Simulation summary

* Nb2ScN2H in P-3m1: r2SCAN net moment per formula unit 0.00 μB
* SrGeSeS in P21: r²SCAN+rVV10 total magnetic moment per formula unit 0.00 μB
* Lu2MgCd3 in Pmm2: r²SCAN+rVV10 magnetic moment 0.00 μB per formula unit
* Ni3ScH in P63/mmc: r2SCAN net moment 0.00 μB per formula unit
* Ni2LaO6 in P-31m: r²SCAN+U total magnetic moment 1.00 μB/formula unit
* FeCuGe2O6 in C222: r2SCAN (remark: another spin order may be lower) magnetic moment per formula unit 5.0 μB
* NiTlBrCl2 in I4/mcm: r²SCAN+U+rVV10 magnetic moment per formula unit 0.00 μB
* Pt2Ir3P2 in R-3m: r²SCAN+rVV10 magnetic moment 0.00 μB per formula unit
* Mg5CaP4 in P-3m1: HSE06 net moment 0.00 μB per formula unit
* CaNb3C4 in R-3m: r2SCAN total spin moment 0.00 μB per formula unit
* ZrTi3CrN5 in I4mm: LDA (remark: another spin order may be lower) total spin moment 2.39 μB/formula unit
* HfCo2BaO6 in R-3c: r2SCAN total magnetic moment 0.00 μB per formula unit
* NiBi2GeO6 in R3: r²SCAN+U magnetic moment 0.00 μB/formula unit
* AgRbTe in P4/nmm: HSEsol total magnetic moment per formula unit 0.00 μB
* SrB2C6 in P6/mmm: LDA magnetic moment 0.00 μB per formula unit
* PtN2O7 in P-1: HSE06+D3 total magnetic moment 0.00 μB/formula unit
* SnCaSe2 in P4/mmm: r²SCAN+rVV10 net moment 0.00 μB/formula unit
* Al6GaInFe8 in Fmmm: MS1 (remark: doubtful: the cells may be in different spin or electronic states, so their differences needn't come from the stated change; another spin order may be lower) net magnetic moment 5.61 μB/formula unit
* Nd2O2Se in P-3m1: PBE (remark: other calculations of this phase find no net moment) magnetic moment 6.0 μB/formula unit
* Ni2Ca3O5 in Cmmm: r2SCAN magnetic moment per formula unit 0.09 μB
* Nb2Sr2O7 in P-1: r2SCAN magnetic moment per formula unit 0.00 μB
* CoIr2Ru3 in P-3m1: r²SCAN+rVV10 (remark: another spin order may be lower) magnetic moment 2.41 μB per formula unit
* TaNCl in P21/m: r²SCAN+rVV10 net magnetic moment 0.00 μB/formula unit
* Cu2Ni3Co in P-3m1: r2SCAN total magnetic moment 3.89 μB/formula unit
* Mn2FeB2 in Pmmn: r2SCAN magnetic moment per formula unit 6.7 μB
* cotunnite HfO2: r²SCAN+rVV10 magnetic moment per formula unit 0.00 μB
* HgB2S4 in I-4: r2SCAN total spin moment 0.00 μB per formula unit
* OsSb3 in Im-3: r2SCAN net magnetic moment per formula unit 0.00 μB
* Al4P6S18 in C2: HSE06+D3 net magnetic moment 0.00 μB per formula unit
* Ru3O4 in P-1: r2SCAN total spin moment 0.06 μB per formula unit
* Fe2As in P-62m: revPBE total magnetic moment 3.14 μB per formula unit
* SnSc2NaO2 in P-3m1: r2SCAN total magnetic moment 0.00 μB/formula unit